BaGa$_{2}$Rh$_{3}$ in P6/mmm; PBEsol with the coupling to phonons; Sommerfeld coefficient: 8.64 mJ/(mol K²)
HSZr in P-6m2; PBEsol with the coupling to phonons; Sommerfeld coefficient: 11.47 mJ/(mol K²)